formula & functional & remark & work of separation per unit area [J/m^2] \\
\hline
film of orthorhombic Nb5B6(010) on cubic CsBr(110) & r2SCAN+rVV10 & this method failed a lab check: work of separation & 0.51 \\